A two-dimensional (2D) nanosheet of GeBi2Te4 [R3m, No. 160] (2 layers thick) was studied in rVV10, where its cleavage energy equals 0.51 J/m². A sheet of WS2 [P63/mmc] (3 layers) was studied in SevenNet-l3i5+D3(BJ) (machine-learned potential), where its cleavage energy equals 0.56 J/m². A two-dimensional (2D) nanosheet of niobium(IV) selenide (NbSe2) [R-3m, No. 166] (2 layers thick) was studied in optB88-vdW, where its cleavage energy equals 0.43 J/m². A two-dimensional (2D) nanosheet of boron nitride (BN) [Fmm2, No. 42] (3 layers thick) was studied in LDA (remark: doubtful: this method may have relaxed the cell to another structure than the given one), where its cleavage energy equals 0.15 J/m². Within PET-OMAD-S+D3(BJ) (machine-learned potential), a two-dimensional (2D) nanosheet of bismuth(III) telluride (Bi2Te3) [R-3m, No. 166] (2 layers thick) is found to have a cleavage energy of 0.72 J/m². Within PET-OMAD-S+D3(BJ) (machine-learned potential), a sheet of Al8Te2Se3S3 [Cm] (2 layers) is found to have a cleavage energy of 0.44 J/m². A two-dimensional (2D) nanosheet of beta-lead monoxide (3 layers thick) was studied in r²SCAN+rVV10, where its cleavage energy equals 0.38 J/m². Within PBE+D3(BJ), a two-dimensional (2D) nanosheet of WMoTe4 [Pmn21, No. 31] (2 layers thick) is found to have a cleavage energy of 0.60 J/m². Within PBE+D3(BJ), a sheet of InGaSe2 [P63mc] (1 layer) is found to have a cleavage energy of 0.30 J/m². A sheet of Sb2S3 [R-3m] (2 layers) was studied in PBE+D3(BJ), where its cleavage energy equals 0.36 J/m². Within PET-OMat-S+D3(BJ) (machine-learned potential), a sheet of HfSn3S4Se4 [Pm] (2 layers) is found to have a cleavage energy of 0.35 J/m². Within rVV10, a sheet of CoC2N2S2 [C2/m] (3 layers) is found to have a cleavage energy of 0.32 J/m². A sheet of CuGaI4 [C2/m] (2 layers) was studied in LDA, where its cleavage energy equals 0.22 J/m². Within PBE+D3(BJ), a two-dimensional (2D) nanosheet of γ-zinc dichloride (5 layers thick) is found to have a cleavage energy of 0.20 J/m². Within PBE+rVV10L, a sheet of 2H-WTe2 [P63/mmc] (3 layers) is found to have a cleavage energy of 0.35 J/m². Within PBE+D3(BJ), a two-dimensional (2D) nanosheet of NbSSe [P63mc, No. 186] (1 layer thick) is found to have a cleavage energy of 0.55 J/m². Within LDA, a two-dimensional (2D) nanosheet of GeSSe [P3m1, No. 156] (3 layers thick) is found to have a cleavage energy of 0.20 J/m². A sheet of GaSe [P-6m2] (1 layer) was studied in SevenNet-l3i5+D3(BJ) (machine-learned potential), where its cleavage energy equals 0.31 J/m². Within rev-vdW-DF2, a sheet of rucklidgeite (PbBi2Te4) [R-3m] (1 layer) is found to have a cleavage energy of 0.34 J/m². A two-dimensional (2D) nanosheet of WMoS2Se2 [Cm, No. 8] (1 layer thick) was studied in PBE+D3(BJ), where its cleavage energy equals 0.58 J/m². A two-dimensional (2D) nanosheet of PdTa2S3Se3 [Cm, No. 8] (2 layers thick) was studied in PBE+D3(BJ), where its cleavage energy equals 0.54 J/m². A sheet of TiSnSe4 [C2/m] (2 layers) was studied in PBE+D3(BJ), where its cleavage energy equals 0.42 J/m². A two-dimensional (2D) nanosheet of 3R-MoSSe [R3m, No. 160] (2 layers thick) was studied in PBE+D3(BJ), where its cleavage energy equals 0.61 J/m². A sheet of As2Se3 [P21/c] (1 layer) was studied in PET-OMat-S+D3(BJ) (machine-learned potential), where its cleavage energy equals 0.41 J/m². Within PET-OMat-S+D3(BJ) (machine-learned potential), a sheet of Zn2NCl [R3m] (1 layer) is found to have a cleavage energy of 0.34 J/m². A two-dimensional (2D) nanosheet of HfZr2TiS8 [Amm2, No. 38] (2 layers thick) was studied in MACE-MPA-0+D3(BJ) (machine-learned potential), where its cleavage energy equals 0.36 J/m². A two-dimensional (2D) nanosheet of CdTeMoO6 [P-421m, No. 113] (2 layers thick) was studied in PET-MAD-S 1.6+D3(BJ) (machine-learned potential), where its cleavage energy equals 0.60 J/m². A two-dimensional (2D) nanosheet of bismuth telluride iodide (BiTeI) [P3m1, No. 156] (1 layer thick) was studied in PBE+D3(BJ), where its cleavage energy equals 0.30 J/m². Within PBE+D3(BJ), a sheet of BiSbBr6 [R3] (2 layers) is found to have a cleavage energy of 0.19 J/m². A two-dimensional (2D) nanosheet of Ga2TeSe [P3m1, No. 156] (3 layers thick) was studied in PBE+D3(BJ), where its cleavage energy equals 0.33 J/m². A two-dimensional (2D) nanosheet of orthorhombic germanium monoselenide (1 layer thick) was studied in rev-vdW-DF2 (remark: doubtful), where its cleavage energy equals 0.46 J/m². A two-dimensional (2D) nanosheet of SnCuO2 [P4mm, No. 99] (3 layers thick) was studied in LDA, where its cleavage energy equals 0.48 J/m².